{"compound": "Li2Ca2Ta3O10", "space_group": "I4/mmm", "method": "DFT-r2SCAN", "remark": "metallic, and in good metals electrons carry most of the heat", "ratio of bulk to shear moduli (K/G)": 1.71, "longitudinal elastic wave velocity (vl) [km s⁻¹]": 5.96, "speed of sound (transverse waves) [km s⁻¹]": 3.41, "vm [km s⁻¹]": 3.79, "θD [K]": 493, "minimal lattice thermal conductivity (k_min) [W/m-K]": 1.4}